DFT results

## PbEu(OH)2Br2 (space group Cm), 151Eu Mössbauer spectrum
r2SCAN results
Eu IS vs. EuF3: -13.4 mm/s
Mössbauer quadrupole coupling of europium: 14.89 mm/s
electric field gradient V_zz at Eu: 11.8 ×10²¹ V/m²
EFG asymmetry parameter η at the Eu site: 0.62